Calculated properties

Crystal	Symmetry	Functional	Result
CuInI2Br2	P1	r²SCAN+rVV10 shifted to the HSE06 gap	index of refraction at 589 nm along a principal axis tilted 22° from a 2.18; n (λ = 589 nm, E at 5° to b) 2.21; RI at 589 nm (54° from the c axis) 2.30
NaCaTaS4 (sodium calcium tantalum sulfide)	P2_1/m	r²SCAN+rVV10 shifted to the HSE06 gap	refractive index approximately perpendicular to (001) at a wavelength of 589 nm 2.34; refractive index along the b axis at 589 nm 2.37; index of refraction at 589 nm along a principal axis tilted 7° from a 2.45
C14H9IN4O2	P2_1	r²SCAN+rVV10 shifted to the HSE06 gap	refractive index along the b axis at 589 nm 1.84; index of refraction at 589 nm along a principal axis tilted 20° from a 1.93; RI at 589 nm (14° from the c axis) 2.13
KTlGeS3	C2/m	r²SCAN+rVV10 shifted to the HSE06 gap	refractive index along the b axis at 589 nm 2.40; index of refraction at 589 nm along a principal axis tilted 23° from a 2.43; RI at 589 nm (56° from the c axis) 2.59
CsNaPtBr6 (cesium sodium platinum bromide)	P312	r²SCAN+rVV10 shifted to the HSE06 gap	refractive index for 589 nm light polarised normal to the c axis 2.02; n (E ∥ c, λ = 589 nm) 2.01
NaGe	P21/c	r²SCAN shifted to the HSE06 gap	refractive index along the b axis at 589 nm 4.19; index of refraction at 589 nm along a principal axis tilted 21° from a 4.26; RI at 589 nm (47° from the c axis) 4.65
MgHfV2O6	P1	r²SCAN+U shifted to the HSE06 gap	RI at 589 nm (25° from the c axis) 2.13; n (λ = 589 nm, E at 62° to b) 2.16; index of refraction at 589 nm along a principal axis tilted 26° from a 2.21
C12H14O2	P-1	r²SCAN+rVV10 shifted to the HSE06 gap	RI at 589 nm (31° from the c axis) 1.54; n (λ = 589 nm, E at 38° to b) 1.82; RI at 589 nm (60° from the c axis) 2.47
C7H6N2S3	P21/c	r²SCAN+rVV10 shifted to the HSE06 gap	refractive index along the b axis at 589 nm 1.78; index of refraction at 589 nm along a principal axis tilted 15° from a 2.09; RI at 589 nm (27° from the c axis) 3.26
CsNaCoCl4 (cesium sodium cobalt chloride)	P2_1/m	r²SCAN+U+rVV10 shifted to the HSE06 gap	refractive index along the b axis at 589 nm 1.66; index of refraction at 589 nm along a principal axis tilted 9° from a 1.67; refractive index approximately perpendicular to (001) at a wavelength of 589 nm 1.68
CeTiO4	P2/c	r²SCAN shifted to the HSE06 gap	RI at 589 nm (28° from the c axis) 2.46; refractive index along the b axis at 589 nm 2.48; index of refraction at 589 nm along a principal axis tilted 36° from a 2.61
C9H4N3OSTl	P21/c	r²SCAN+rVV10 shifted to the HSE06 gap	refractive index along the b axis at 589 nm 1.86; index of refraction at 589 nm along a principal axis tilted 26° from a 1.95; RI at 589 nm (28° from the c axis) 2.45
SrAgGe2O6	C2/c	r²SCAN shifted to the HSE06 gap	RI at 589 nm (14° from the c axis) 2.22; index of refraction at 589 nm along a principal axis tilted 34° from a 2.67; refractive index along the b axis at 589 nm 3.11
Ag4TeO5	C2/c	r²SCAN shifted to the HSE06 gap	refractive index along the b axis at 589 nm 2.43; refractive index approximately perpendicular to (001) at a wavelength of 589 nm 2.41; index of refraction at 589 nm along a principal axis tilted 3° from a 2.47
Li2SnSe3 (lithium tin selenide)	Cc	r²SCAN+rVV10 shifted to the HSE06 gap	index of refraction at 589 nm along a principal axis tilted 6° from a 2.52; refractive index along the b axis at 589 nm 2.56; refractive index approximately perpendicular to (001) at a wavelength of 589 nm 2.59
IrTe2Br	R3m	r²SCAN shifted to the HSE06 gap with spin–orbit coupling	refractive index for 589 nm light polarised normal to the c axis 4.09; n (E ∥ c, λ = 589 nm) 4.56
La2Te2S	Cmc21	r²SCAN+rVV10 shifted to the HSE06 gap	refractive index along the a axis at 589 nm 3.22; refractive index along the b axis at 589 nm 3.14; n (E ∥ c, λ = 589 nm) 3.20
CsAg3Cl4 (cesium silver chloride)	Cmmm	r²SCAN+rVV10 shifted to the HSE06 gap	refractive index along the a axis at 589 nm 2.00; refractive index along the b axis at 589 nm 1.97; n (E ∥ c, λ = 589 nm) 1.75
RbTlCaBr4 (rubidium thallium calcium bromide)	I4mm	r²SCAN+rVV10 shifted to the HSE06 gap	refractive index for 589 nm light polarised normal to the c axis 1.82; n (E ∥ c, λ = 589 nm) 1.87
Rb2PrTmS4 (rubidium praseodymium thulium sulfide)	P2/m	r²SCAN+rVV10 shifted to the HSE06 gap	refractive index along c* at a wavelength of 589 nm 2.18; refractive index along the b axis at 589 nm 2.30; refractive index along the a axis at 589 nm 2.31
Na2MgCuH5 (sodium magnesium copper hydride)	Cmc2_1	r²SCAN shifted to the HSE06 gap	refractive index along the a axis at 589 nm 2.10; refractive index along the b axis at 589 nm 1.94; n (E ∥ c, λ = 589 nm) 1.91
CsRa2Co2F9	R3m	r²SCAN+U shifted to the HSE06 gap	refractive index for 589 nm light polarised normal to the c axis 1.61; n (E ∥ c, λ = 589 nm) 1.60
CsCmS4	P4/nbm	r²SCAN+rVV10 shifted to the HSE06 gap	refractive index for 589 nm light polarised normal to the c axis 2.63; n (E ∥ c, λ = 589 nm) 2.27
Sr2InTaO6 (strontium indium tantalum oxide)	C2/m	r²SCAN shifted to the HSE06 gap	refractive index along the b axis at 589 nm 2.00; n (λ = 589 nm, E nearly ⊥ bc) 2.00; RI at 589 nm (10° from the c axis) 2.02
huntite-type LaFe3(BO3)4	-	r²SCAN+U shifted to the HSE06 gap	refractive index for 589 nm light polarised normal to the c axis 2.02; n (E ∥ c, λ = 589 nm) 1.93
BaTmNpO6 (barium thulium neptunium oxide)	P-31c	r²SCAN shifted to the HSE06 gap	refractive index for 589 nm light polarised normal to the c axis 2.07; n (E ∥ c, λ = 589 nm) 1.94
Tl3Sr2PaTe6 (thallium strontium protactinium telluride)	C2/m	r²SCAN+rVV10 shifted to the HSE06 gap	refractive index along the b axis at 589 nm 3.19; index of refraction at 589 nm along a principal axis tilted 3° from a 3.20; refractive index approximately perpendicular to (001) at a wavelength of 589 nm 3.40
Mg9Si5	R-3c	r²SCAN shifted to the HSE06 gap	refractive index for 589 nm light polarised normal to the c axis 5.36; n (E ∥ c, λ = 589 nm) 6.47
C13H13F2IN2	P-1	r²SCAN+rVV10 shifted to the HSE06 gap	n (λ = 589 nm, E at 32° to b) 1.65; RI at 589 nm (54° from the c axis) 1.79; index of refraction at 589 nm along a principal axis tilted 29° from a 2.08
GeVMoO6	Pc	r²SCAN+U shifted to the HSE06 gap	n (λ = 589 nm, E nearly ⊥ bc) 1.16; refractive index along the b axis at 589 nm 1.59; RI at 589 nm (4° from the c axis) 2.52
beta-RbMnCl3·2H2O	-	r²SCAN+U shifted to the HSE06 gap	n (λ = 589 nm, E at 34° to b) 1.62; n (λ = 589 nm, E at 56° to b) 1.64; RI at 589 nm (35° from the c axis) 1.69
Cs3InP2 (cesium indium phosphide)	P-1	r²SCAN+rVV10 shifted to the HSE06 gap	n (λ = 589 nm, E at 53° to b) 2.79; n (λ = 589 nm, E at 39° to b) 2.99; index of refraction at 589 nm along a principal axis tilted 36° from a 3.19